orthorhombic Ca4LaSbTe4 (Cmcm, No. 63) | hybrid DFT (HSE06) | computed smallest valence-to-conduction band separation at the same k-point: 0.98 eV
AlB3O6 (I212121) | DFT-PBE | computed smallest valence-to-conduction band separation at the same k-point: 5.62 eV
Ge2O3(OH)Cl (P1) | hybrid DFT (HSE06) | computed smallest valence-to-conduction band separation at the same k-point: 5.83 eV
monoclinic K2CS3 (C2/m, No. 12) | hybrid DFT (HSE06) | computed smallest valence-to-conduction band separation at the same k-point: 2.66 eV
tetragonal Cu4HfS4 (P-42m, No. 111) | HSE06+D3 | computed smallest valence-to-conduction band separation at the same k-point: 2.44 eV | theoretical density: 5.62 g cm⁻³ | energy relative to the most stable decomposition products: 115 meV/atom
monoclinic CaICl3 (Cm, No. 8) | hybrid DFT (HSE06) | computed smallest valence-to-conduction band separation at the same k-point: 2.83 eV
monoclinic K2SiTe3 (C2/m, No. 12) | r2SCAN+rVV10 | computed smallest valence-to-conduction band separation at the same k-point: 1.09 eV
monoclinic NaLiBaZnAs2 (C2/m, No. 12), non-spin-polarized | DFT-PBE | computed smallest valence-to-conduction band separation at the same k-point: 0.40 eV